Calculations on CrWB2 (I41md) with SevenNet-0 (machine-learned potential) yield a unit cell volume (Z = 4) of 152.5 Å³.
Calculations on hafnium germanate (F222, #22) with SevenNet-l3i5 (machine-learned potential) yield a unit-cell volume (Z = 4) of 303.5 Å³.
With DFT (PBEsol), we obtain for HgPb₂Br₄ (C2/m, #12) a unit-cell volume (14 atoms) of 513.0 Å³.
With DFT (r2SCAN), we obtain for Mg2RuH6 (Fm-3m) a unit cell volume of 288.4 Å³ and a number of atoms in the cell of 36.
Calculations on WPtAg (P4/nmm, #129) with r2SCAN+D3(BJ)-ATM+SOC yield a conventional cell volume (Z = 2) of 95.15 Å³.
With DFT (PBEsol), we obtain for CsLaZnF6 (P312) a unit cell volume of 190.5 Å³ and a number of atoms in the cell of 9.
Calculations on La₂NiZn (Amm2, #38) with SevenNet-l3i5 (machine-learned potential) (remark: doubtful: it relaxed to a cell whose proportions differ from the given one's by over 8%) yield a cell volume V (8 atoms) of 201.7 Å³.
With DFT (r2SCAN), we obtain for La₃Mg₇Ge₄ (C2/m, #12) a volume of the conventional unit cell (28 atoms) of 651.8 Å³.
With LAK, we obtain for wurtzite InN (P63mc) a unit cell volume of 64.71 Å³, a number of formula units Z of 2 and a volume per atom of 16.18 Å³.
Calculations on Si3N4 (Imma) with DFT (r2SCAN) yield a volume of the conventional unit cell (Z = 8) of 464.8 Å³ and a volume per atom of 8.300 Å³.
With DFT (PBEsol), we obtain for Cs2NaInF6 (Fm-3m) a volume of the unit cell of 698.1 Å³, a number of formula units Z of 4 and a volume per atom of 17.45 Å³.
Calculations on Ag₂MgGeSe₄ (I4̄, #82) with DFT (r2SCAN) yield a unit cell volume of 413.4 Å³ and a number of formula units Z of 2.
With DFT (r2SCAN), we obtain for Ta₈Mo (I4/mmm, #139) a unit cell volume of 319.3 Å³, a number of formula units Z of 2 and a volume per atom of 17.74 Å³.
Calculations on RhTaO4 (Cmmm) with PET-OMat-S (machine-learned potential) yield a unit cell volume of 137.0 Å³ and a number of formula units Z of 2.
Calculations on calcium chloride (Fm3̄m, #225) with DFT (PBE) yield a unit cell volume (12 atoms) of 306.8 Å³.
Calculations on ordered CuIn₀.₅Ga₀.₅Te₂ (Fmm2, #42) with DFT (r2SCAN) yield a unit-cell volume of 921.1 Å³ and a number of atoms in the cell of 32.
Calculations on TaSi (Pm3̄m, #221) with PW91 yield a unit cell volume of 31.51 Å³, a number of formula units Z of 1 and a volume per atom of 15.75 Å³.
Calculations on GeTi₃O₈ (C2, #5) with SevenNet-0 (machine-learned potential) yield a cell volume (24 atoms) of 574.3 Å³.
Calculations on TiTaS (P4/nmm, #129) with r2SCAN+D3(BJ)-ATM yield a volume of the unit cell (6 atoms) of 99.67 Å³ and a volume per atom of 16.61 Å³.
With DFT (r2SCAN), we obtain for Rb2ScInO4 (Pm) a volume of the conventional unit cell of 121.2 Å³, a number of formula units Z of 1 and a volume per atom of 15.15 Å³.
With PBE+U, we obtain for K6Mn2O5 (P42/mnm) a cell volume (Z = 2) of 573.8 Å³ and a volume per atom of 22.07 Å³.
With DFT (PBEsol), we obtain for Nb₄CN (P2₁/m, #11) a conventional cell volume (Z = 2) of 163.5 Å³.
Calculations on TiPt₂Zn (I4/mmm, #139) with DFT (r2SCAN) yield a unit cell volume (Z = 2) of 117.3 Å³.
With DFT (r2SCAN), we obtain for Mg2Zn3S4Se (R3m) a cell volume (hexagonal axes) of 643.0 Å³ and a number of formula units Z of 3.